At the r2SCAN with the gap of HSE06, with independent particles level, orthorhombic perovskite scandium aluminate shows a film's extinction coefficient k at 193 nm of 0.00 and a film's refractive index n at 193 nm of 2.42.

At the r2SCAN with the gap of HSE06, with independent particles level, AgReF₆ (space group R3̄) shows a film's extinction coefficient k at 193 nm of 0.17 and a film's refractive index n at 193 nm of 2.00.